Calculations on GaAl2B28 [P1] with r2SCAN yield a plasma frequency of 0.45 eV, a rms Fermi velocity of 1.59 ×10⁵ m/s, a resistivity times mean free path of 430 ×10⁻¹⁶ Ω m², a lowest plasma frequency of 0.24 eV, a highest plasma frequency of 0.59 eV and a resistivity times mean free path along best axis of 270 ×10⁻¹⁶ Ω m².